Simulation summary

Task: estimate the GGA-PBEsol result for rhombohedral NaYSe2 in R-3m, no. 166.
Answer: average volume per atom 25 Å³ per atom

Q: What does r2SCAN+U give for monoclinic FeCrO4F in C2/c, no. 15?
A: The ρ_calc is 3.43 g/cm^3 and the ΔE vs. competing phases is -5 meV/atom.

Q: What does r2SCAN meta-GGA give for tetragonal YRhTl5 in P4/mmm, no. 123?
A: The incompressibility is 65 GPa.

Task: estimate the r2SCAN meta-GGA result for orthorhombic SrPd2Ag3 in Amm2, no. 38.
Answer: r2SCAN electron-phonon resistivity at room temperature in the lowest-resistivity direction 5.92 μΩ·cm